Computed values

When a (20-1)-oriented Pd₅Bi₂ surface in C2/m, No. 12 (slab: large) is calculated with the study of adsorption in BEEF-vdW (on RPBE's structures), the Bayesian error estimate σ for the adsorption energy of hydrogen (BEEF-vdW) is 0.11 eV, the Bayesian error estimate σ for the adsorption energy of oxygen (BEEF-vdW) is 0.24 eV and the BEEF-vdW ensemble uncertainty in the adsorption energy difference between H and O is 0.25 eV.

We ran the study of adsorption in BEEF-vdW (on RPBE's structures) on the (010) surface of HfTaN2 in Pbcm and found that its Bayesian error estimate σ for the adsorption energy of hydrogen (BEEF-vdW) is 0.07 eV.